Computed values

SnAgCl3 (R-3) / HSE06 / formation energy -0.83 eV per atom
orthorhombic Sr2Si (Pnma), interstitial H / r²SCAN with HSE06 band edges / transition level above valence band (+1/-1) 0.52 eV / transition level below conduction band (+1/-1) 0.30 eV
ZnNiSr2 (R3m) / r²SCAN+rVV10 / nearest neighbours (Ni–Zn) 2.45 Å / nearest neighbours (Sr–Ni) 3.18 Å / nearest neighbours (Sr–Zn) 3.18 Å
CuMg4 (I4/m) / r2SCAN / field gradient Vzz (Mg) 0.58 ×10²¹ V/m² / field gradient's asymmetry (Mg) 0.05 / quadrupole coupling size (Mg) 2.81 MHz / highest NQR line (Mg) 0.842 MHz / field gradient Vzz (Cu) -0.67 ×10²¹ V/m² / field gradient's asymmetry (Cu) 0.00